When hexagonal PuOs3B2 (P6/mmm) is calculated with r2SCAN meta-GGA, the optical reflectivity R at 450 nm is 44 %, the optical reflectivity R at 550 nm is 44 %, the optical reflectivity R at 633 nm is 52 % and the optical reflectivity R at 650 nm is 53 %.
When tetragonal Ti2VNi (P4/mmm) is calculated with r2SCAN meta-GGA, the optical reflectivity R at 450 nm is 44 %, the optical reflectivity R at 550 nm is 53 %, the optical reflectivity R at 633 nm is 59 % and the optical reflectivity R at 650 nm is 60 %.
When tetragonal YPtGa6 (P4/mmm) is calculated with r2SCAN meta-GGA, the optical reflectivity R at 450 nm is 59 %, the optical reflectivity R at 550 nm is 61 %, the optical reflectivity R at 633 nm is 60 % and the optical reflectivity R at 650 nm is 60 %.
We ran r2SCAN meta-GGA on orthorhombic Mg2NiCuGe2 (Ibam) and found that its optical reflectivity R at 450 nm is 37 %, its optical reflectivity R at 550 nm is 36 %, its optical reflectivity R at 633 nm is 48 % and its optical reflectivity R at 650 nm is 50 %.
When V2FePt2 (C2/m) is calculated with r2SCAN meta-GGA, the optical reflectivity R at 450 nm is 58 %, the optical reflectivity R at 550 nm is 57 %, the optical reflectivity R at 633 nm is 59 % and the optical reflectivity R at 650 nm is 59 %.
When tetragonal La2PdGa10 (I4/mmm) is calculated with r2SCAN meta-GGA, the optical reflectivity R at 450 nm is 61 %, the optical reflectivity R at 550 nm is 60 %, the optical reflectivity R at 633 nm is 63 % and the optical reflectivity R at 650 nm is 63 %.
When tetragonal ScTiCu4ZnGa (P4/mmm) is calculated with r2SCAN meta-GGA, the optical reflectivity R at 450 nm is 38 %, the optical reflectivity R at 550 nm is 39 %, the optical reflectivity R at 633 nm is 46 % and the optical reflectivity R at 650 nm is 48 %.
We ran r2SCAN meta-GGA on tetragonal Ba2Mg4In3Sn (P-4m2) and found that its optical reflectivity R at 450 nm is 54 %, its optical reflectivity R at 550 nm is 50 %, its optical reflectivity R at 633 nm is 51 % and its optical reflectivity R at 650 nm is 52 %.
We ran r2SCAN meta-GGA on hexagonal YCo3Cu2 (P6/mmm) and found that its optical reflectivity R at 450 nm is 56 %, its optical reflectivity R at 550 nm is 58 %, its optical reflectivity R at 633 nm is 58 % and its optical reflectivity R at 650 nm is 58 %.
When tetragonal ZnIn12Bi3 (P4/mmm) is calculated with r2SCAN meta-GGA, the optical reflectivity R at 450 nm is 83 %, the optical reflectivity R at 550 nm is 81 %, the optical reflectivity R at 633 nm is 81 % and the optical reflectivity R at 650 nm is 82 %.
When cubic Pd13Te3 (Fd-3m) is calculated with r2SCAN meta-GGA, the optical reflectivity R at 450 nm is 46 %, the optical reflectivity R at 550 nm is 53 %, the optical reflectivity R at 633 nm is 59 % and the optical reflectivity R at 650 nm is 59 %.
We ran r2SCAN meta-GGA on orthorhombic Sr2Pd2Pt (Immm) and found that its optical reflectivity R at 450 nm is 46 %, its optical reflectivity R at 550 nm is 43 %, its optical reflectivity R at 633 nm is 43 % and its optical reflectivity R at 650 nm is 44 %.
When trigonal BaCaMg2Ga2 (P-3m1) is calculated with r2SCAN meta-GGA, the optical reflectivity R at 450 nm is 52 %, the optical reflectivity R at 550 nm is 46 %, the optical reflectivity R at 633 nm is 52 % and the optical reflectivity R at 650 nm is 52 %.
We ran r2SCAN meta-GGA on cubic AlCr2S4 (Fd-3m) and found that its optical reflectivity R at 450 nm is 22 %, its optical reflectivity R at 550 nm is 24 %, its optical reflectivity R at 633 nm is 19 % and its optical reflectivity R at 650 nm is 19 %.
When Fe2NiAl4 (I4/mmm) is calculated with r2SCAN meta-GGA, the optical reflectivity R at 450 nm is 49 %, the optical reflectivity R at 550 nm is 56 %, the optical reflectivity R at 633 nm is 62 % and the optical reflectivity R at 650 nm is 62 %.
When Ta3Al2N (P4132) is calculated with r2SCAN meta-GGA, the optical reflectivity R at 450 nm is 47 %, the optical reflectivity R at 550 nm is 54 %, the optical reflectivity R at 633 nm is 55 % and the optical reflectivity R at 650 nm is 55 %.
We ran r2SCAN meta-GGA on Ca2YScS4 (P2/m) and found that its optical reflectivity R at 450 nm is 6 %, its optical reflectivity R at 550 nm is 12 %, its optical reflectivity R at 633 nm is 37 % and its optical reflectivity R at 650 nm is 42 %.
We ran r2SCAN+rVV10 on monoclinic Sb3Te2Se2 (C2/m) and found that its optical reflectivity R at 450 nm is 63 %, its optical reflectivity R at 550 nm is 61 %, its optical reflectivity R at 633 nm is 63 % and its optical reflectivity R at 650 nm is 63 %.
We ran r2SCAN meta-GGA on cubic ErPtBi (F-43m) and found that its optical reflectivity R at 450 nm is 53 %, its optical reflectivity R at 550 nm is 48 %, its optical reflectivity R at 633 nm is 48 % and its optical reflectivity R at 650 nm is 48 %.
When ZrNiRhPt (Pmmm) is calculated with r2SCAN meta-GGA, the optical reflectivity R at 450 nm is 61 %, the optical reflectivity R at 550 nm is 60 %, the optical reflectivity R at 633 nm is 56 % and the optical reflectivity R at 650 nm is 55 %.
When tetragonal ZrPt2Au (I4/mmm) is calculated with r2SCAN meta-GGA, the optical reflectivity R at 450 nm is 56 %, the optical reflectivity R at 550 nm is 50 %, the optical reflectivity R at 633 nm is 52 % and the optical reflectivity R at 650 nm is 52 %.
We ran r2SCAN meta-GGA on orthorhombic BaMgZn2 (Pnma) and found that its optical reflectivity R at 450 nm is 61 %, its optical reflectivity R at 550 nm is 61 %, its optical reflectivity R at 633 nm is 63 % and its optical reflectivity R at 650 nm is 64 %.
We ran r2SCAN meta-GGA on Pd2InGa2 (P-3m1) and found that its optical reflectivity R at 450 nm is 55 %, its optical reflectivity R at 550 nm is 59 %, its optical reflectivity R at 633 nm is 57 % and its optical reflectivity R at 650 nm is 56 %.
When trigonal VRuRh (P3m1) is calculated with r2SCAN meta-GGA, the optical reflectivity R at 450 nm is 69 %, the optical reflectivity R at 550 nm is 69 %, the optical reflectivity R at 633 nm is 65 % and the optical reflectivity R at 650 nm is 65 %.